Computed values

At the r2SCAN level, the neutral point defect V_Rh (site 2 of 4) in monoclinic Mg₃LaRh₈ [Cm, no. 8] (36-atom cell) shows a maximum change in position of a host atom of 0.178 Å.

According to r2SCAN, the neutral point defect Wᵢ in monoclinic WSn₃S₅Se₃ [Cm, no. 8] (24-atom cell) has a maximum change in position of a host atom of 0.353 Å.

At the r2SCAN+D3(BJ) level, the neutral point defect Hfᵢ in trigonal Hf₃ZrSe₃Te₅ [P3m1, no. 156] (48-atom cell) shows a maximum change in position of a host atom of 0.197 Å.

According to HSE06, the neutral point defect Nᵢ in trigonal Li₂HfF₆ [P-31m, no. 162] (27-atom cell) has a maximum change in position of a host atom of 0.450 Å.

According to r2SCAN, the neutral point defect V_B in orthorhombic UBC [Cmcm, no. 63] (24-atom cell) has a maximum change in position of a host atom of 0.220 Å.

At the r2SCAN+rVV10 level, the neutral point defect Sᵢ in monoclinic W₃MoS₅Te₃ [Pm, no. 6] (24-atom cell) shows a maximum change in position of a host atom of 1.307 Å.

According to r2SCAN, a neutral Ca-on-Pd antisite in Ca2RhPdN [P4/mmm] (40-atom cell) has a maximum change in position of a host atom of 0.225 Å.

According to r2SCAN, the neutral point defect Laᵢ in rhombohedral La₆IrO₁₂ [R-3, no. 148] (38-atom cell) has a maximum change in position of a host atom of 0.504 Å.

According to r2SCAN, the neutral point defect V_O (next to 1 Ir) in orthorhombic Sc₂IrInO₈ [Cmmm, no. 65] (24-atom cell) has a maximum change in position of a host atom of 0.316 Å.